Calculated properties

0.12% In-doped Cu with 60 nm grains and Σ5(100) twist GBs; VASP (PBEsol) with Borisov's relation; host diffusion activation energy QGB in the covered boundary: 1.12 eV; solute concentration in the grain interior: 0.010 at%; segregation energy ΔE_seg: -0.681 eV; log10 lifetime (h): 4.23